Compound & Symmetry & Case & Method & Average isomer shift relative to Ru metal [mm/s] \\
\hline
V4Ru3Ir & Pmmm & 99Ru Mössbauer spectrum & r2SCAN meta-GGA & 0.04 \\
Ru12Zn2P7 & P-6 & 99Ru Mössbauer spectrum & r2SCAN meta-GGA & -0.51 \\
Nb2VRu3 & P4/mmm & 99Ru Mössbauer spectrum & r2SCAN meta-GGA & 0.07 \\
ZrRu6P4 & P-6m2 & 99Ru Mössbauer spectrum & r2SCAN meta-GGA & -0.42 \\